{"formula": "cubic Ti4C3N", "sg": "#221", "xc": "r2SCAN", "Ti 3d orbital occupancy per atom": 2.6, "EF-referenced center of mass of the occupied Ti 3d partial DOS [eV]": -3.66, "C 2p orbital occupancy per atom": 3.3, "EF-referenced center of mass of the occupied C 2p partial DOS [eV]": -3.51, "N 2p orbital occupancy per atom": 4.2, "EF-referenced center of mass of the occupied N 2p partial DOS [eV]": -4.92}
{"formula": "monoclinic C10H19N2O4P", "sg": "#4", "xc": "r²SCAN+rVV10", "E_form [eV atom⁻¹]": -0.40}
{"formula": "Mn3GeC", "sg": "Pm-3m", "case": "(111) surface, ending in Mn3Ge over C", "xc": "r2SCAN", "work function [eV]": 4.26}
{"formula": "Rb5OsO6", "sg": "C2/m", "xc": "r2SCAN", "conduction-band effective mass along the [101] axis [m_0]": 1.4, "b-axis electron effective mass [m_0]": 6.2, "electron m* at 3° relative to [10−1] [m_0]": 9.0}
{"formula": "monoclinic SnZn2Au8", "sg": "#12", "xc": "r2SCAN", "optical dielectric constant (real part, 633 nm)": -18, "imaginary part of the dielectric function at 633 nm": 17}
{"formula": "tetragonal BiLu2O2", "sg": "#139", "xc": "r2SCAN", "N(EF) [per eV per atom]": 0.11}
{"formula": "TlMnICl2", "sg": "P21/m", "xc": "r²SCAN+U+rVV10", "mean local plus induced spin moment per Mn atom [μ_B]": 5}
{"formula": "tetragonal NbBa2TlO6", "sg": "#87", "xc": "r2SCAN", "closest Nb–O contact distance [angstrom]": 1.99, "closest Tl–O contact distance [angstrom]": 2.24, "closest Ba–O contact distance [angstrom]": 2.81}
{"formula": "orthorhombic Ti4FeMgO10", "sg": "#38", "xc": "r²SCAN+U", "cell volume per atom [Å³/atom]": 11.5}
{"formula": "monoclinic PdGeTeS2", "sg": "#12", "xc": "r²SCAN+rVV10", "compression modulus [GPa]": 27}
{"formula": "trigonal SnMn2Tl3F9", "sg": "#164", "xc": "r²SCAN+U", "Neel temperature [K]": 27, "mean-field transition temperature TMF [K]": 45, "Weiss temperature [K]": -45, "magnon bandwidth W [meV]": 4.6, "maximum magnon velocity [km/s]": 1.8}
{"formula": "LaIrZn2Al", "sg": "Imm2", "xc": "r2SCAN", "remark": "metallic, and in good metals electrons carry most of the heat", "B/G": 3.48, "longitudinal elastic wave velocity (vl) [km/s]": 3.92, "S-wave velocity VS [km/s]": 1.79, "average sound velocity [km/s]": 2.02, "characteristic Debye temperature Θ [K]": 224, "minimum lattice thermal conductivity [W/mK]": 0.58}
{"formula": "GaAl3As2BiSb", "sg": "Cm", "xc": "PET-OMat-S (machine-learned potential)", "lowest ω_opt(Γ) (< 0 if imaginary) [cm^-1]": 42.42}
{"formula": "β′-molybdic anhydride", "case": "+4.5% shear strain between [010] and [001]", "experimental value": "unstrained MoO3 (α, orthorhombic, Pnma): optical gap 3.1 eV (powder, 298 K, approximate, UV-Vis diffuse reflectance)", "xc": "PBE0+SOC", "calculated bandgap energy [eV]": 3.61}
{"formula": "tetragonal Pd2Zr2Hf", "sg": "#129", "xc": "PBEsol", "magnetic moment per atom [μ_B/atom]": 0.00}
{"formula": "monoclinic SnInPt2Ba", "sg": "#11", "xc": "r2SCAN", "C46 [GPa]": -9.5}
{"formula": "MgPt(BO3)2", "sg": "R-3", "case": "electrons", "xc": "r²SCAN with spin–orbit coupling", "S at carrier concentration 1e+18 cm⁻³ and T = 600 K [uV/K]": -842, "S at carrier concentration 1e+19 cm⁻³ and T = 600 K [uV/K]": -643, "S at carrier concentration 1e+20 cm⁻³ and T = 600 K [uV/K]": -445, "S at carrier concentration 1e+21 cm⁻³ and T = 600 K [uV/K]": -246}
{"formula": "orthorhombic Cd2HgSe3", "sg": "#44", "xc": "r²SCAN+rVV10", "cell volume per atom [Å³/atom]": 28.6}
{"formula": "MgMnSe2", "sg": "R-3m", "xc": "HSE06", "calculated Eg (direct) [eV]": 2.45}
{"formula": "titanium disilicide (010) [Cmcm] grown on Cd2GeAs4(001)", "xc": "r²SCAN+rVV10", "shortest nearest-neighbour distance across the interface [angstrom]": 2.67, "dipole potential step across the interface [eV]": -1.02}
{"formula": "monoclinic Ag2Ba2Te2Se", "sg": "#12", "xc": "r2SCAN", "cell volume per atom [Å³/atom]": 34.1}
{"formula": "Rh2PdCu9", "sg": "P4/mmm", "xc": "r2SCAN", "optical dielectric constant (real part, 633 nm)": -9.0, "imaginary part of the dielectric function at 633 nm": 19}
{"formula": "monoclinic Sn2CdCaSe4", "sg": "#10", "case": "chromium substitutional on cadmium (Cr_Cd)", "xc": "r²SCAN+rVV10 with HSE06 band edges", "remark": "further charges may be stable", "unpaired electron count at charge +1": 3}
{"formula": "LaNiZnSn2", "sg": "P4/nmm", "xc": "r2SCAN", "interband imaginary permittivity ε″ at 0.5 eV": 58, "interband imaginary permittivity ε″ at 0.75 eV": 29, "interband imaginary permittivity ε″ at 1 eV": 20, "interband imaginary permittivity ε″ at 1.25 eV": 22, "interband imaginary permittivity ε″ at 1.5 eV": 22, "interband imaginary permittivity ε″ at 2 eV": 19}
{"formula": "hexagonal CmHTe", "sg": "#187", "xc": "r2SCAN", "density of states effective mass for electrons [m_0]": 0.54, "effective DOS Nc (T = 300 K) [per cm³]": 9.8e+18, "E(next same-spin CB) − E(lowest CB) [eV]": 0.21, "hole effective mass [m_0]": 0.39, "hole DOS effective mass [m_0]": 0.48, "effective density of states for holes at T = 300 K [per cm³]": 8.4e+18}
{"formula": "Sr2Cu2US5", "sg": "C2/m", "xc": "r²SCAN and HSE06", "static dielectric constant": 14.2}
{"formula": "triclinic Zr2ON2", "sg": "#1", "xc": "r2SCAN", "largest electro-optic tensor element rij [pm/V]": 3.60, "maximum n³r [pm/V]": 67.9, "highest n³r normalized by the relative permittivity in the field direction [pm/V]": 2.39}
{"formula": "tetragonal Ir2ZrSiGe", "sg": "#107", "case": "-4.5% uniaxial strain along [001]", "xc": "r2SCAN", "DOS near EF (about ±0.4 eV) [states/eV per atom]": 0.359, "strain energy per atom [meV atom⁻¹]": 31.32, "stress along the uniaxial loading direction (positive for tension) [GPa]": -14.00}
{"formula": "tetragonal ZnYSbO", "sg": "#129", "xc": "MACE-MPA-0 (machine-learned potential)", "compression modulus [GPa]": 77}
{"formula": "RbSO2F", "sg": "P21/m", "xc": "r2SCAN", "electron Fröhlich coupling constant": 11.5, "hole Fröhlich coupling constant": 13.3, "average longitudinal optical (LO) phonon energy [meV]": 29}
{"formula": "(1 0 1) tetragonal ZnRh5 surface", "sg": "#123", "case": "13.1 Å film", "xc": "r2SCAN", "work function [eV]": 4.61}
{"formula": "tetragonal AuFe2Y3", "sg": "#123", "case": "on the lattice of Y3Ru2Au", "xc": "PBEsol", "magnetic moment per atom [μ_B/atom]": 0.41}